First-principles data

| Crystal | Symmetry | System | Method | Remark | Result |
|---|---|---|---|---|---|
| K₃PrBi₂Se₆ | No. 12 | - | DFT-HSE06 | 4f levels left out | calculated bandgap 2.63 eV |
| samarium dititanate | No. 227 | - | DFT-HSE06 | without spin-orbit coupling | smallest vertical energy difference, up to 5 eV, between the electron band and the next band near the conduction band edge in HSE06 0.00 eV |
| a-(HfO₂)₀.₅₈₂(TiO₂)₀.₂₀₉(Ta₂O₅)₀.₀₉₉(ZrO₂)₀.₁₁ | - | - | r²SCAN+rVV10 | a learned potential made the glass; this method failed its lab check; its conductivities tend to be low | Allen-Feldman thermal conductivity at room temperature 0.828 W/(m K); thermal diffusivity D at room temperature 0.334 mm²/s |
| Au₃In₄Sn | No. 99 | - | DFT-r2SCAN | - | volume per atom 22.6 Å³/atom |
| Nd3Cu4Sn4 | Immm | - | DFT-r2SCAN | - | 5d-projected local density of states at the Fermi level per eV per neodymium atom 0.34; 3d-projected local density of states at the Fermi level per eV per copper atom 0.068; 5s-projected local density of states at the Fermi level per eV per tin atom 0.011; 5p-projected local density of states at the Fermi level per eV per tin atom 0.19 |
| CrGeIrO₆ | No. 102 | - | r²SCAN+U | - | effective hole mass parallel to the ab plane 0.92 m_0; hole effective mass along c 6.9 m_0 |
| Ho₂MgSe₄ spinel | - | - | r²SCAN+rVV10 and r²SCAN | - | effective longitudinal optical phonon frequency 28 meV |
| clinobarylite (BaBe₂Si₂O₇) | - | native O interstitial, optimal growth conditions for forming the defect | r²SCAN with HSE06 band edges | - | defect formation energy ΔHD,q (q = +2, EF = EV) 1.65 eV; defect formation energy ΔHD,q (q = +1, EF = EV) 2.05 eV; defect formation energy ΔHD,q (q = 0, EF = EV) 3.27 eV; defect formation energy ΔHD,q (q = -1, EF = EV) 6.75 eV; defect formation energy ΔHD,q (q = -2, EF = EV) 10.26 eV |